crystal; space group; theory; remark; result
amorphous Sb35Ge25Se40; -; r2SCAN+rVV10; a learned potential made the glass; ρ 5.26 g/cc
LiRe2O2F6; C2, No. 5; r2SCAN meta-GGA; -; "shortest Re–O bond length 1.85 angstrom; shortest Li–F bond length 1.88 angstrom; shortest Re–F bond length 1.92 angstrom"
Ca5Ti2N6 (calcium titanium nitride); P-1, No. 2; r2SCAN meta-GGA; -; "shear modulus G 45.8 GPa; Young modulus 118 GPa; ν 0.29; mass density 3.24 g/cc; bulk modulus −V(∂P/∂V) 93.7 GPa; elastic anisotropy index Aᵁ 1.2"
Ta3C2; P-3m1; r2SCAN meta-GGA; -; "interband contribution to ε_2 at 3 eV 15; interband contribution to ε_2 at 5 eV 11"